We ran r2SCAN+rVV10 on SnHPO3 in Cc and found that its field gradient Vzz (Sn) is -24.6 ×10²¹ V/m², its field gradient's asymmetry (Sn) is 0.21, its field gradient Vzz (H) is 1.69 ×10²¹ V/m², its field gradient's asymmetry (H) is 0.01, its quadrupole coupling size (H) is 0.117 MHz and its highest NQR line (H) is 0.088 MHz.

When monoclinic CsAgHfTe2Se in P2_1/m is calculated with r2SCAN+rVV10, the field gradient Vzz (Cs) is 6.15 ×10²¹ V/m², the field gradient's asymmetry (Cs) is 0.75, the quadrupole coupling size (Cs) is 0.510 MHz, the highest NQR line (Cs) is 0.103 MHz, the field gradient Vzz (Ag) is -0.80 ×10²¹ V/m² and the field gradient's asymmetry (Ag) is 0.77.

We ran r2SCAN on Pd4Pt in I4/m and found that its field gradient Vzz (Pd) is 0.78 ×10²¹ V/m², its field gradient's asymmetry (Pd) is 0.52, its quadrupole coupling size (Pd) is 12.4 MHz and its highest NQR line (Pd) is 3.55 MHz.

We ran r2SCAN on monoclinic CsAgTc2O8 (cesium silver technetium oxide) in C2/m and found that its field gradient Vzz (Tc) is 2.02 ×10²¹ V/m², its field gradient's asymmetry (Tc) is 0.56, its quadrupole coupling size (Tc) is 6.30 MHz and its highest NQR line (Tc) is 1.02 MHz.